First-principles data

Task: estimate the r2SCAN+U result for Bi2ZnFeO6 (R3).
Answer: average electron effective mass 4.30 m₀

Q: What does TASK give for α-nitrogen (N) (uniaxial ε_[110] = -3.6%, ε_⊥ = 0)?
A: The average electron effective mass is 2.15 m₀.